First-principles data

mu-Nb7Ni6, +2% uniaxial strain along [1-100], other dimensions held by PBEsol → density of states within about 0.4 eV of the Fermi level 1.050 states/eV per atom, energy relative to the unstrained cell 5.323 meV/atom, uniaxial stress, positive in tension 6.649 GPa
Au2 Cu1 Zn4 [R-3m, rhombohedral] by r²SCAN+SOC (remark: doubtful) → density of states within about 0.4 eV of the Fermi level 0.244 states/eV per atom
Ga2 Y1 Zn1 [P4/mmm, tetragonal], Zn_Ga× defect, 32-atom cell by HSE06 → density of states within about 0.4 eV of the Fermi level 0.296 states/eV per atom
Au5 In2 Pd1 [Pbam, orthorhombic] by HSEsol → density of states within about 0.4 eV of the Fermi level 0.291 states/eV per atom
Au6 Cu3 Ga2 [P-1, triclinic], Au_Ga× defect, 33-atom cell by LDA → density of states within about 0.4 eV of the Fermi level 0.281 states/eV per atom
Ca2Pd4SnSi3 [P-4m2], Ge substituting for Si (5-fold site), 1 in 12 by HSE06 → density of states within about 0.4 eV of the Fermi level 0.377 states/eV per atom
La3 Sc1 Zn4 [P4/mmm, tetragonal], Ti_Sc defect, 1 in 4 by HSE06 → density of states within about 0.4 eV of the Fermi level 0.794 states/eV per atom
ordered La2Ni3AuSi0.5Ge3.5 [I-42m, tetragonal], +2% biaxial strain in the (001) plane, other dimensions held by PBEsol → density of states within about 0.4 eV of the Fermi level 0.586 states/eV per atom, energy relative to the unstrained cell 10.86 meV/atom, mean in-plane stress, positive in tension 4.816 GPa
Co2 Mo3 Ru10 Ta1 [I4/mmm, tetragonal], at 5 GPa by r2SCAN → density of states within about 0.4 eV of the Fermi level 0.936 states/eV per atom
NaCl-type YS, Te_S defect, 1 in 16 by LDA → density of states within about 0.4 eV of the Fermi level 0.473 states/eV per atom
Ge2 Pt2 Y1 [Cmme, orthorhombic] by PBEsol → density of states within about 0.4 eV of the Fermi level 0.509 states/eV per atom
Co1 Pt1 Ru1 Ta1 [Pmmm, orthorhombic] by r2SCAN → density of states within about 0.4 eV of the Fermi level 0.658 states/eV per atom
Al1 Pd3 [Pm-3m, cubic] by mBEEF → density of states within about 0.4 eV of the Fermi level 0.681 states/eV per atom
Cr1 Mo1 Pt4 [P4/mmm, tetragonal] by PBEsol → density of states within about 0.4 eV of the Fermi level 0.862 states/eV per atom, highest zone-centre vibration of the computed cell 287.6 cm⁻¹
BaGa4 [I4/mmm], Ge substituting for Ga (4-fold site), 1 in 20 by r2SCAN → density of states within about 0.4 eV of the Fermi level 0.248 states/eV per atom
Mg2Ni3Si Laves phase, v_Mg× defect, 24-atom cell by HSE06 → density of states within about 0.4 eV of the Fermi level 0.328 states/eV per atom
SbSe [P-3m1], on the lattice of SbTe by rev-vdW-DF2 → density of states within about 0.4 eV of the Fermi level 0.276 states/eV per atom
Au1 Pd1 [Pmma, orthorhombic], Pd_Au× defect, 32-atom cell by r2SCAN → density of states within about 0.4 eV of the Fermi level 0.941 states/eV per atom
La1 Mg2 Si2 [I4/mmm, tetragonal], As_Si defect, 10% As by vdW-DF → density of states within about 0.4 eV of the Fermi level 0.414 states/eV per atom
In3 Sc2 Sr1 [P4/mmm, tetragonal], Sc_Sr× defect, 24-atom cell by r2SCAN → density of states within about 0.4 eV of the Fermi level 0.690 states/eV per atom
Al2 Ir2 Ni1 Pt1 [P4mm, tetragonal] by PBEsol → density of states within about 0.4 eV of the Fermi level 0.788 states/eV per atom
Ge4 Nb1 Ni4 W3 [Pm, monoclinic], +0.75% biaxial strain in the (001) plane by HSE06 → density of states within about 0.4 eV of the Fermi level 0.296 states/eV per atom, energy relative to the unstrained cell 1.581 meV/atom, mean in-plane stress, positive in tension 2.486 GPa
V2CrS6 [P-31m] by MS1 → density of states within about 0.4 eV of the Fermi level 0.433 states/eV per atom, spin polarisation near the Fermi level 83.70 %, largest spin moment on one atom 2.679 μB
Sn3Ge4Si5 [Pm], As substituting for Ge (next to 2 Ge and 2 Si), 1 in 8 by r2SCAN → density of states within about 0.4 eV of the Fermi level 0.131 states/eV per atom